DFT results

* NaCeNiS₃ [No. 63]: r²SCAN energy above hull (E_hull) 84 meV per atom, cohesive energy 4.57 eV per atom, density of states at the Fermi energy 0.44 per eV per atom, bare Sommerfeld coefficient 6.18 mJ/(mol K²), theoretical density 4.02 g/cc
* Hf₃NbN [No. 221]: PBEsol+DMFT electronic specific heat coefficient 6.965 mJ/(mol K²)
* La₅AlTe₄ [No. 87]: r2SCAN+rVV10 energy above hull (E_hull) 16 meV per atom, cohesive energy 5.04 eV per atom, density of states at the Fermi energy 0.44 per eV per atom, bare Sommerfeld coefficient 10.5 mJ/(mol K²), theoretical density 6.05 g/cc, DFT+SOC formation energy -1.547 eV per atom
* ScInO3 [R-3]: r²SCAN constant-volume heat capacity (Cv, 50 K) 11.0 J/(mol K), constant-volume heat capacity (Cv, 100 K) 35.5 J/(mol K), constant-volume heat capacity (Cv, 200 K) 77.0 J/(mol K), constant-volume heat capacity (Cv, 298 K) 97.5 J/(mol K), constant-volume heat capacity (Cv, 600 K) 116.5 J/(mol K), constant-volume heat capacity (Cv, 1000 K) 121.5 J/(mol K)
* ordered Sb₂Se₁.₅S₁.₅ [No. 26]: r2SCAN+rVV10 constant-volume heat capacity (Cv, 50 K) 50.5 J/(mol K), constant-volume heat capacity (Cv, 100 K) 88.0 J/(mol K), constant-volume heat capacity (Cv, 200 K) 112.5 J/(mol K), constant-volume heat capacity (Cv, 298 K) 119.0 J/(mol K), constant-volume heat capacity (Cv, 600 K) 123.0 J/(mol K), constant-volume heat capacity (Cv, 1000 K) 124.0 J/(mol K)
* SrGa [P-1]: r²SCAN energy above hull (E_hull) 35 meV per atom, cohesive energy 2.78 eV per atom, density of states at the Fermi energy 0.55 per eV per atom, bare Sommerfeld coefficient 2.60 mJ/(mol K²), theoretical density 4.44 g/cc
* Ni5Ta3O12 [R3c]: r2SCAN, harmonic high-to-low edge ratio of the lowest-lying vibrational band gap at the r2SCAN level (1 if no gap opens) 1.13, r2SCAN zero-point vibrational energy 60.7 meV per atom, vibrational entropy S_vib at 298 K (r2SCAN) 420 J/(mol K)
* Zn₂SiO₄ [No. 121]: r²SCAN vib. entropy (50 K) 9.1 J/(mol K), vib. entropy (100 K) 33.6 J/(mol K), vib. entropy (200 K) 84.0 J/(mol K), vib. entropy (298 K) 127.4 J/(mol K), vib. entropy (600 K) 226.1 J/(mol K), vib. entropy (1000 K) 309.4 J/(mol K); vs lab value: Zn2SiO4 (R-3): standard entropy 131.5 J/(mol K) (298 K)